DFT results

SCAN run on Tl₃ClBr₂ (P3̄m1, no. 164) finished: unit cell volume (6 atoms) = 211.3 Å³
SevenNet-0 (machine-learned potential) run on LaNiCdSi (Cmmm) finished: unit cell volume (16 atoms) = 333.5 Å³, volume per atom = 20.84 Å³
r2SCAN+rVV10 run on RbAg₂CuTe₂ (C2/m, no. 12) finished: cell volume V = 648.2 Å³, number of formula units Z = 4
DFT (r2SCAN) run on Li₇O₂ (P2₁/m, no. 11) finished: cell volume V = 916.6 Å³, number of atoms in the cell = 72